Simulation summary

SrCaGa2Si2 (#194) by r2SCAN meta-GGA => ⟨ε_2^inter⟩ (800–2500 nm) 9.8
Hf2Te3 (C2/m) by r²SCAN+rVV10 => free-carrier plasma energy without interband screening 1.33 eV, minimum unscreened plasma energy over polarizations 1.03 eV, position of the lowest plasmon resonance 17.88 eV, solar absorptance α_s (opaque) 57 %, visible light transmittance of a 10 nm film 39 %, hyperbolic window width 0.00 eV
CaSiTeO6 (#188) by HSE06+BSE => E_B of the lowest-lying direct exciton 1.200 eV, E_X (lowest bright state) 4.745 eV, n(589 nm) with excitonic effects 1.890
Ca2MgZnAs2Cl2 (#11) by HSE06 hybrid DFT => atomic volume 26.3 Å³ per atom